First-principles data

At the PBE+U level, Co2 Na4 O5 [No. 14] shows a volume of the unit cell (Z = 2) of 294.6 Å³. According to DFT-PBEsol, AlScO3 [R32] has a volume of the unit cell (hexagonal axes) of 301.8 Å³ and a number of formula units Z of 6. At the DFT-PBEsol level, Rh1 Zr3 [No. 223] shows a volume of the unit cell of 154.1 Å³, a number of formula units Z of 2 and a volume per atom of 19.26 Å³. According to r²SCAN+rVV10, Ag1 Br6 K1 Sn2 [No. 1] has a volume of the unit cell of 315.6 Å³ and a number of atoms in the cell of 10. At the optB88-vdW level, Al1 Ga2 Lu1 O6 [No. 146] shows a volume of the unit cell (hexagonal axes, Z = 3) of 322.8 Å³. At the DFT-PBE level, Ba2 Gd1 In1 Te5 [No. 36] shows a volume of the unit cell (36 atoms) of 1351 Å³. At the DFT-r2SCAN level, Ag11 Mo1 O16 P4 [No. 82] shows a volume of the unit cell (64 atoms) of 877.4 Å³. At the HISS level, Cd1 Pd10 Zn1 [No. 12] shows a volume of the unit cell of 363.4 Å³ and a number of formula units Z of 2. At the DFT-PBEsol level, Al1 O4 W1 [No. 65] shows a volume of the unit cell (Z = 2) of 118.9 Å³ and a volume per atom of 9.906 Å³. At the DFT-r2SCAN level, NbW3 [Immm] shows a volume of the unit cell (8 atoms) of 130.5 Å³. At the DFT-r2SCAN level, O10 Sr4 Zr3 [No. 139] shows a volume of the unit cell (Z = 2) of 503.0 Å³ and a volume per atom of 14.79 Å³. At the DFT-PBEsol level, Al6P5N [P31m] shows a volume of the unit cell of 219.7 Å³ and a number of atoms in the cell of 12.